Formula  Symmetry  Case  Theory  Remark  Result
tetragonal Zr4NiGe  P4/mcc, No. 124  at p = 6 GPa  DFT (PBEsol)  -  reflectivity R(λ = 589 nm) 58.22 %; RI at 589 nm 2.836; optical constant k at λ = 589 nm 3.527; RI at 193 nm 1.557; optical constant k at λ = 193 nm 2.376
monoclinic Ru2RhPt6  C2/m, No. 12  -  DFT (r2SCAN)  -  Ru 4d projected DOS at the Fermi level (states/eV per Ru atom) 1.49; Rh 4d projected DOS at the Fermi level (states/eV per Rh atom) 1.53; Pt 5d projected DOS at the Fermi level (states/eV per Pt atom) 1.16
orthorhombic Sr2PtO4  Pbam, No. 55  -  DFT (r2SCAN)  -  bulk/shear modulus ratio 2.24; speed of sound (longitudinal) 4.97 km s⁻¹; transverse sound velocity 2.63 km s⁻¹; Debye-averaged speed of sound 2.94 km s⁻¹; Θ_D 361 K; theoretical minimum κ_L 0.97 W/(m·K)
cubic Na3TeF  Pm-3m, No. 221  [111] axis strained uniaxially by +1.2%  r²SCAN+D4  -  calculated E_g (direct) 3.286 eV
FrLuMo2O8  P-3m1  -  r²SCAN+U  without LO-TO splitting  highest-frequency Γ mode without LO–TO splitting 975 1/cm
amorphous Hf89Al11 oxide  -  -  r²SCAN+rVV10  a learned potential made the glass  isochoric specific heat capacity from harmonic phonons at 500 K 0.337 J g⁻¹ K⁻¹; isochoric specific heat capacity from harmonic phonons at 600 K 0.349 J g⁻¹ K⁻¹
CrVS3  P21/m  at 600 K  DFT (r2SCAN)  -  median v_g (heat carriers, highest-κ direction) 2.5 km s⁻¹; median lifetime of heat-carrying phonons along the direction of highest thermal conductivity 5.9 ps
cubic LiCoC4O4  P-43m, No. 215  at p = 6 GPa  hybrid DFT (HSE06)  -  calculated E_g (direct) 5.586 eV
amorphous germanium-antimony-tellurium (25 at.% Ge, 34 at.% Sb and 41 at.% Te)  -  -  r²SCAN with HSE06's shift  a learned potential made the glass  refractive index at a wavelength of 1550 nm 5.320
tetragonal MoZnAl2  I4/mmm, No. 139  -  DFT (r2SCAN)  -  N(E_F) 0.070 per eV per atom
PtSn2Bi2Se2  C2/m  -  r²SCAN+rVV10  -  formation energy per atom -0.30 eV/atom
Ni2Si(101) on top of NiF2(110)  -  -  r²SCAN+rVV10  -  shortest film–substrate distance 1.74 Å; interface dipole potential -0.790 eV
HgBeSe2  I-42d  -  DFT (r2SCAN)  signs depend on the cell's orientation  electronic EO coefficient r63^el -2.87 pm/V; electronic EO coefficient r41^el -3.25 pm/V
RbSbCl6  C2/c  -  r²SCAN+rVV10  -  d_NN(Sb–Cl) 2.39 Å; d_NN(Rb–Cl) 3.49 Å
tetragonal TaTi2Ru3  P4/mmm, No. 123  -  hybrid DFT (HSE06)  without LO-TO splitting  highest-frequency Γ mode without LO–TO splitting 330 1/cm
hexagonal SrV2Al9  P6/mmm, No. 191  -  DFT (r2SCAN)  -  density 3.499 g/cc; mean nearest-neighbor separation 2.675 Å; lattice parameter a 9.013 Å; cell parameter along the c axis 2.917 Å; average distance from the V site to its 9 nearest neighbors 2.664 Å
tetragonal Pt3Ge  I4/mcm, No. 140  -  HSE06 + SOC  -  intrinsic electrical conductivity in the a direction divided by the relaxation time at 300 K 26 ×10¹⁸ per Ω m s; intrinsic electrical conductivity in the a direction divided by the relaxation time at 600 K 36 ×10¹⁸ per Ω m s; intrinsic electrical conductivity in the a direction divided by the relaxation time at 900 K 49 ×10¹⁸ per Ω m s; intrinsic electrical conductivity in the c direction divided by the relaxation time at 300 K 35 ×10¹⁸ per Ω m s; intrinsic electrical conductivity in the c direction divided by the relaxation time at 600 K 43 ×10¹⁸ per Ω m s; intrinsic electrical conductivity in the c direction divided by the relaxation time at 900 K 52 ×10¹⁸ per Ω m s
PbZnMnF6  P-31c  -  r²SCAN+U  -  mean net atomic charge of Pb from Bader analysis 1.65 e; mean net atomic charge of Zn from Bader analysis 1.51 e; mean net atomic charge of Mn from Bader analysis 1.65 e; mean net atomic charge of F from Bader analysis -0.80 e
Ti4NbNi  P4/mmm  -  DFT (r2SCAN)  -  worst-axis ρ_0λ 22.7 ×10⁻¹⁶ Ω m²
rhombohedral HgInAsSe  R3m, No. 160  F dopant on a Se site, under the most favorable growth conditions for the defect  r²SCAN+rVV10 with HSE06 band edges  -  formation energy (E_F = E_g/2) 0.64 eV
C15 GdMg2  -  -  DFT (r2SCAN)  -  mean net atomic charge of Gd from Bader analysis 0.72 e; mean net atomic charge of Mg from Bader analysis -0.36 e
orthorhombic Sr2Sn  Pnma, No. 62  N dopant on a Sn site, under the most favorable growth conditions for the defect  r²SCAN with HSE06 band edges  -  formation energy (E_F = E_g/2) 1.19 eV
Sr2Rh4InSb3  P-4m2  -  DFT (r2SCAN)  -  free-carrier plasma frequency 3.76 eV; rms Fermi velocity ⟨v_F²⟩^(1/2) 4.47 ×10⁵ m/s; ρ·λ 16.4 ×10⁻¹⁶ Ω m²; smallest intraband plasma frequency 3.26 eV; maximum plasma energy ħω_p 3.99 eV; ρλ product along the best axis 14.1 ×10⁻¹⁶ Ω m²
tetragonal ScMn2Sn2  I4/mmm, No. 139  -  DFT (r2SCAN)  -  N(E_F) with SOC 0.47 per eV per atom
antiperovskite Mg3BiN  -  -  DFT (r2SCAN)  -  F_vib(50 K) 44 meV per atom; F_vib(100 K) 42 meV per atom; F_vib(200 K) 28 meV per atom; F_vib(298 K) 5 meV per atom; F_vib(600 K) -107 meV per atom; F_vib(1000 K) -313 meV per atom
rhombohedral Nb3Mo13  R-3m, No. 166  (02-21) face  DFT (r2SCAN)  -  specific surface energy 3.21 J/m²
4H-Ge  -  Cu in an interstitial position, under the most favorable growth conditions for the defect  r²SCAN with HSE06 band edges  -  formation energy (E_F = E_g/2) 1.99 eV
orthorhombic Ga2AlN2Sb  Imm2, No. 44  -  DFT (r2SCAN)  -  density 4.891 g/cc; mean nearest-neighbor separation 2.053 Å; lattice parameter a 3.097 Å; unit-cell parameter b 3.213 Å; cell parameter along the c axis 21.58 Å; average distance from the Sb site to its 4 nearest neighbors 2.935 Å
BP(001)–LaGe interface  -  -  r²SCAN with HSE06 band edges  this method failed its lab check  φ_Bn 0.99 eV; φ_Bp 0.96 eV
tetragonal Ca2MnRh3As4  P-4m2, No. 115  -  DFT (r2SCAN)  -  worst-axis ρ_0λ 45.4 ×10⁻¹⁶ Ω m²
monoclinic BaMg11Pd  C2/m, No. 12  -  DFT (r2SCAN)  -  abs(C_Q) for Pd 43.3 MHz; highest zero-field quadrupole resonance frequency of the Pd nuclei 11.5 MHz
monoclinic Ag2HgSiSeS3  Cm, No. 8  -  r²SCAN + SOC  The undoped crystal's own electrons and holes change the coefficient by 10 μV/K or more up to 10¹⁸ per cm³ at 600 K and up to 10¹⁹ at 900 K, and the second set's often at heavier doping and lower temperature too. Those values, of which some even have their sign reversed, hang on the gap, and on giving electrons and holes the same relaxation time. r2SCAN usually makes a gap too narrow. HSE06 gives these bands a gap of 1.33 eV  number density of carriers of each sign without doping at 600 K 5.1e+16 cm⁻³; number density of carriers of each sign without doping at 900 K 9.1e+17 cm⁻³